CsCl-type FeCo, double counting: fixed, bands: pbesol, kelvin: 600 by PBEsol+DMFT at 600 K with a fixed double counting, paramagnetic => band gap of the paramagnetic state from DMFT 0.0 eV, largest screened local moment along one axis from paramagnetic DMFT 2.40 Bohr magnetons, largest single-axis instantaneous local moment from dynamical mean-field theory 2.67 Bohr magnetons; vs experiment: FeCo (phase not stated): band gap = 0 eV (metallic, no gap)
tetragonal MgGaAlTe₄ (I4̄, #82) by r2SCAN+rVV10 => avg. Bader vol. (Mg) 7.7 Å3, avg. Bader vol. (Ga) 18.1 Å3, avg. Bader vol. (Al) 8.5 Å3, avg. Bader vol. (Te) 47.7 Å3
enargite-type copper thiophosphate, I_S defect (site 2 of 3), 1 in 16 by DFT (r2SCAN) => length of lattice vector a 7.258 Å, lattice parameter b 6.320 Å, unit-cell edge length c 6.197 Å, average bond length at the dopant site (4 nearest neighbors) 2.627 Å, volume change per atom 3.653 %
orthorhombic BeSnPAs (I2₁2₁2₁, #24) by PET-OMat-S (machine-learned potential) => wavenumber of the lowest-lying optical phonon at the Brillouin zone centre (negative if imaginary) 89.81 cm⁻¹, average κL at 300 K 21.55 W/(m·K), lattice thermal conductivity (κxx + κyy + κzz)/3 at 300 K with one isotope per element 22.88 W/(m·K)
wurtzite boron nitride, -4.5% uniaxial strain along [11-20] by DFT-PBEsol => energy relative to the unstrained structure 38.30 meV per atom, σ (uniaxial, tension positive) -47.71 GPa
Cu3Sc2AlO6 (C2/m) by DFT-PBEsol => mean atomic volume 11.7 Å³/atom
CdSiP₁.₅As₀.₅ (I4̄2d, #122), randomly substituted solid solution by hybrid DFT (HSE06) => calculated band gap in the presence of spin-orbit coupling 1.88 eV
trigonal KPu₂Cl₆ (P3̄1m, #162) by r2SCAN+U => enthalpy of formation -2.38 eV/atom
triclinic Yb₂Cu₃(TeO₃)₄Cl₄ (P1̄, #2) by r2SCAN+U+rVV10 => absolute value of the spin moment μS at the Yb site (SOC included) 0.86 Bohr magnetons, absolute value of the spin moment μS at the Cu site (SOC included) 0.67 Bohr magnetons
tetragonal NbNi₆Sn (P4/mmm, #123) by DFT (r2SCAN) => enthalpy of formation -0.20 eV/atom
Bi12GeO20 (I23) by revPBE => enthalpy of formation -1.12 eV/atom
rhombohedral Zr₃C₂ (R3m, #160) by DFT (r2SCAN) => ρ0 × λ (∥ c) 41.88 10⁻¹⁶ Ω m²